Calculations on TiWTe8 [P422] with optB88-vdW yield a volume of the unit cell of 307.0 Å³ and a number of formula units Z of 1.

With rVV10, we obtain for ScV3O4Br4 [Fmm2] a volume of the unit cell (Z = 4) of 899.5 Å³ and a volume per atom of 18.74 Å³.

With r2SCAN meta-GGA, we obtain for Ti4Mo [I4/m] a volume of the unit cell of 168.7 Å³ and a number of atoms in the cell of 10.

With r²SCAN+rVV10, we obtain for Bi2InTe3 [C2/m] a volume of the unit cell (24 atoms) of 1039 Å³.

Calculations on Ba3CoO5 [Pnma] with r2SCAN meta-GGA yield a volume of the unit cell (36 atoms) of 630.4 Å³.

With r2SCAN meta-GGA, we obtain for Ra2Cd(PO4)(P2O7) [Imm2] a volume of the unit cell of 504.6 Å³ and a number of formula units Z of 2.

With HSEsol, we obtain for Y6InAgZn4 [I4/mmm] a volume of the unit cell (Z = 2) of 555.1 Å³.

With r2SCAN meta-GGA, we obtain for LaIrSn3 [I4mm] a volume of the unit cell of 252.6 Å³, a number of atoms in the cell of 10 and a volume per atom of 25.26 Å³.

With rMS-RPBEl, we obtain for Ca3SbIBr2 [P4/mmm] a volume of the unit cell of 252.6 Å³ and a number of atoms in the cell of 7.

Calculations on Ba3ZrTi2O9 [P4mm] with rigid-ion Morse (force field) (remark: doubtful) yield a volume of the unit cell (15 atoms) of 203.0 Å³.

With GGA-PBEsol, we obtain for TaZrCN [R3m] a volume of the unit cell (hexagonal axes, 12 atoms) of 137.2 Å³ and a volume per atom of 11.43 Å³.

With r2SCAN meta-GGA, we obtain for Ba2PbSbO6 [Fm-3m] a volume of the unit cell of 620.4 Å³ and a number of atoms in the cell of 40.

Calculations on Ba3Ni [Cmmm] with GGA-PBEsol yield a volume of the unit cell of 362.2 Å³ and a number of atoms in the cell of 8.

Calculations on YScBN3 [Pm] with GGA-PBE yield a volume of the unit cell (12 atoms) of 156.7 Å³ and a volume per atom of 13.05 Å³.

Calculations on TaWMoAs3 [P3m1] with optB86b-vdW yield a volume of the unit cell of 99.71 Å³ and a number of formula units Z of 1.

With GGA-PBEsol, we obtain for Fe4Ag5 [I4/mmm] a volume of the unit cell (18 atoms) of 262.0 Å³.

Calculations on Hg2HfF8 [Cc] with HSE06 hybrid DFT yield a volume of the unit cell (44 atoms) of 586.1 Å³ and a volume per atom of 13.32 Å³.

With r2SCAN meta-GGA, we obtain for RuPd3 [Pm-3m] a volume of the unit cell of 58.05 Å³ and a number of formula units Z of 1.

With SG4, we obtain for PbGe3C2 [P3m1] a volume of the unit cell (6 atoms) of 105.1 Å³.

Calculations on Ni3Fe [Pmmm] with r²SCAN-L yield a volume of the unit cell (4 atoms) of 43.73 Å³.

With HSE06 hybrid DFT, we obtain for NbSbO5 [Imma] a volume of the unit cell (28 atoms) of 379.1 Å³ and a volume per atom of 13.54 Å³.

Calculations on YMgInGa [Pmmm] with r2SCAN meta-GGA yield a volume of the unit cell (4 atoms) of 88.48 Å³ and a volume per atom of 22.12 Å³.

With r²SCAN+rVV10, we obtain for BiMoSbSe5 [P21/c] a volume of the unit cell (64 atoms) of 1660 Å³.

Calculations on ZrPt [Cmcm] with DFT-LDA yield a volume of the unit cell of 146.6 Å³ and a number of atoms in the cell of 8.

With r2SCAN meta-GGA, we obtain for Zr3Fe3Ga2Si [P-62m] a volume of the unit cell (Z = 1) of 144.3 Å³.

With r²SCAN+D3(BJ)-ATM, we obtain for Sc2ZrGaN [P4/mmm] a volume of the unit cell of 83.47 Å³, a number of formula units Z of 1 and a volume per atom of 16.70 Å³.

Calculations on B2 nickel monoaluminide [Pm-3m] with GGA-PBEsol yield a volume of the unit cell of 23.44 Å³, a number of formula units Z of 1 and a volume per atom of 11.72 Å³.

Calculations on Gd5Ru2 [C2/c] with r2SCAN meta-GGA yield a volume of the unit cell (28 atoms) of 745.1 Å³ and a volume per atom of 26.61 Å³.

With vdW-DF2, we obtain for As5P3 [P1] a volume of the unit cell (8 atoms) of 208.7 Å³.

Calculations on KAlSn [P4/nmm] with r2SCAN meta-GGA yield a volume of the unit cell (Z = 2) of 179.7 Å³ and a volume per atom of 29.95 Å³.

With r2SCAN meta-GGA, we obtain for Sb2O3 (antimony trioxide) [P21/c] a volume of the unit cell of 378.8 Å³ and a number of atoms in the cell of 20.

With r²SCAN+rVV10, we obtain for PbMg(BO3)2 [R-3] a volume of the unit cell (hexagonal axes, Z = 3) of 301.2 Å³.